ScAlF6 (Fm-3m) | DFT-r2SCAN | cell volume: 443.5 Å³ | number of formula units Z: 4
BaSn (Cmcm) | DFT-r2SCAN | cell volume: 319.6 Å³ | number of formula units Z: 4
Li4NaCsAsP (Pmm2) | DFT-HSE06 | cell volume: 185.6 Å³ | number of formula units Z: 1
Cs2GeI2Br2 (I4/mmm) | r2SCAN+rVV10 | cell volume: 572.5 Å³ | number of formula units Z: 2
Mg2Sn5Se3Te4 (Imm2) | PET-OMAD-S (machine-learned potential) | cell volume (Z = 2): 770.6 Å³ | volume per atom: 27.52 Å³
GaBSb2 (P3m1) | PET-MAD-S 1.6 (machine-learned potential) | cell volume (Z = 1): 92.60 Å³
Ag3Cu (Pm-3m) | DFT (LDA) | cell volume: 59.55 Å³ | number of formula units Z: 1 | volume per atom: 14.89 Å³
NbCoPd4 (Amm2) | DFT-PBEsol | cell volume: 170.9 Å³ | number of atoms in the cell: 12 | volume per atom: 14.24 Å³
IrPTe (P2_13) | DFT-PBEsol | cell volume: 218.5 Å³ | number of formula units Z: 4
ScAlO3 (scandium aluminate) (R-3c) | DFT-PBEsol | cell volume (hexagonal axes): 282.1 Å³ | number of atoms in the cell: 30 | volume per atom: 9.403 Å³
SrThRbCsS4 (P2/m) | DFT-r2SCAN | cell volume: 253.1 Å³ | number of formula units Z: 1
FeTiCa2O6 (P4/mmm) | DFT-PBEsol | cell volume (Z = 1): 106.9 Å³ | volume per atom: 10.69 Å³
Sn4LiSe5 (C2/m) | r2SCAN+rVV10 | cell volume (Z = 2): 501.4 Å³
Zn2CdTe3 (Cc) | r2SCAN+rVV10 | cell volume: 724.3 Å³ | number of atoms in the cell: 24
rock-salt VC (Fm-3m) | WC | cell volume: 70.20 Å³ | number of atoms in the cell: 8
Zn2Ag2La (I4/mmm) | DFT-r2SCAN | cell volume (10 atoms): 208.0 Å³ | volume per atom: 20.80 Å³